According to DFT-r2SCAN, Y2CoAl (space group #123) has a DOS at EF of 0.38 per eV per atom.
According to DFT-r2SCAN, TaFeB4 (space group P6/mmm) has a DOS at EF of 0.20 per eV per atom.
At the DFT-r2SCAN level, MnPd2Ag (space group #123) shows a DOS at EF of 0.27 per eV per atom.
According to DFT-r2SCAN, Mg4CoSn (space group Immm) has a DOS at EF of 0.19 per eV per atom.
At the DFT-r2SCAN level, Mo2NiRh (space group #59) shows a DOS at EF of 0.62 per eV per atom.
At the DFT-r2SCAN level, Ni3PtCu3 (space group P63/m) shows a DOS at EF of 0.83 per eV per atom.